Within the study of doping limits (r2SCAN+rVV10, against HSE06's band edges), rock-salt ITl is found to have a p-type Fermi-level pinning energy above the valence-band maximum of -0.71 eV.